{"compound": "Fe3 O24 P6 Sb2 Ti1", "space_group": "P1", "method": "r2SCAN+U", "modulus of rigidity [GPa]": 24.8, "E [GPa]": 65.5, "transverse contraction ratio": 0.32, "density ρ [g/cm3]": 3.59, "B [GPa]": 60.5, "universal elastic anisotropy (AU)": 2.4}
{"compound": "Ga2 Sb1 Se4", "space_group": "P4/nnc", "method": "r2SCAN+rVV10 shifted to the HSE06 gap", "refractive index perpendicular to the c axis at 589 nm": 3.43, "refractive index n in the crystallographic c direction at λ = 589 nm": 3.10}
{"compound": "Co2 O14 P4 Si1", "space_group": "C2/c", "method": "HSE06", "high-frequency dielectric constant ε∞": 2.63, "refractive index": 1.62, "birefringence Δn": 0.021, "reflectance in the transparent region below the gap": 0.056, "high-frequency polarizability α∞ [Å³ per formula unit]": 21.1}
{"compound": "S2 Te1 Y2", "space_group": "Immm", "method": "r2SCAN+rVV10", "rms displacement u_rms of S along [100] at T = 298 K [angstrom]": 0.094, "rms displacement of S along the b axis at 298 K [angstrom]": 0.080, "rms thermal displacement of S atoms parallel to c at 298 K [angstrom]": 0.108}
{"compound": "Ca1 Mg2 Pt1", "space_group": "Cmcm", "method": "r²SCAN", "shortest Mg–Pt distance [angstrom]": 2.74, "shortest Ca–Pt distance [angstrom]": 3.04}
{"compound": "As1 Ca8 P5", "space_group": "I-4", "method": "r²SCAN", "real part ε1 of the complex permittivity for 633 nm light": 4.7, "imaginary part of the dielectric function at 633 nm": 0.33}
{"compound": "Cl7 Na3 Ti1", "space_group": "Cm", "method": "r2SCAN+SOC", "SOC-induced valence-band spin splitting [meV]": 0.00, "magnitude of the conduction-band spin splitting [meV]": 0.00}
{"compound": "Rh1 S12 Ti6", "space_group": "C2/m", "method": "r²SCAN", "ρλ product along the least favorable axis [×10⁻¹⁶ Ω m²]": 66.5}
{"compound": "Hf1 S3 Sn1", "space_group": "P2_1/m", "method": "r2SCAN+rVV10", "electric field gradient Vzz at Hf [×10²¹ V/m²]": 8.17, "EFG asymmetry parameter η at the Hf site": 0.07, "Hf quadrupolar coupling constant CQ (absolute value) [MHz]": 666, "highest Hf NQR frequency [MHz]": 143, "electric field gradient Vzz at Sn [×10²¹ V/m²]": 13.4, "EFG asymmetry parameter η at the Sn site": 0.82}
{"compound": "Fr1 Ir1 O6 Te1", "space_group": "Imma", "method": "r²SCAN", "E_form [eV per atom]": -1.2}
{"compound": "In2SiO5", "space_group": "Pnnm", "system": "at 300 K", "method": "r²SCAN", "heat-carrier mean free path (median) [nm]": 62, "median group velocity vg of the heat carriers [km/s]": 2.7, "median τph (heat carriers) [ps]": 18}
{"compound": "Al1 Re2 V2 W1", "space_group": "Pm", "system": "superlattice with a 2 + 2 repeat", "method": "HSE06", "density of states within about 0.4 eV of the Fermi energy [states/eV per atom]": 0.395}
{"compound": "Ga1 Ni1 Zr1", "space_group": "P-62m", "method": "r2SCAN+rVV10", "surface energy of the most stable facet and termination [J m⁻²]": 2.12}
{"compound": "Cu2 Ru1 Zr3", "space_group": "P4/mmm", "method": "r²SCAN", "magnetic moment [μB/atom]": 0.2}
{"compound": "ErNi2P2", "space_group": "I4/mmm", "method": "r²SCAN", "bulk modulus B [GPa]": 163}
{"compound": "Cu1 La1 O3", "space_group": "Fd-3m", "method": "r2SCAN+U", "max. atomic moment [μ_B]": 0.81, "saturation magnetization [T]": 0.00, "magnitude of the spin polarization at the Fermi level [%]": 0.00, "magnetic energy difference ΔE = E_other − EFM (lowest-energy other order) [meV per magnetic atom]": -73}